Simulation summary

HSE06 gives orthorhombic In2SiF6 (0 1 0) (Fmmm, #69) (2 F termination above In2SiF2, from the bulk band edges) a surface ionization energy of 6.51 eV.
r2SCAN gives triclinic magnesium titanium trioxide (MgTiO3) (P-1, #2) (evaluated at temperature T = 600 K) a median speed (heat carriers along the worst direction) of 2.1 km/s and a median lifetime (heat carriers along the worst direction) of 5.1 ps.
r2SCAN predicts that tetragonal ZnPd9Hf2 (P4/mmm, #123) has a formation energy of -0.72 eV per atom.
r2SCAN with spin–orbit coupling gives holes in monoclinic SnGe2O6 (C2/c, #15) a Seebeck coefficient at 300 K (doping 1e+18 per cm³) of 675 μV/K, a Seebeck coefficient at 300 K (doping 1e+19 per cm³) of 477 μV/K, a Seebeck coefficient at 300 K (doping 1e+20 per cm³) of 282 μV/K and a Seebeck coefficient at 300 K (doping 1e+21 per cm³) of 114 μV/K.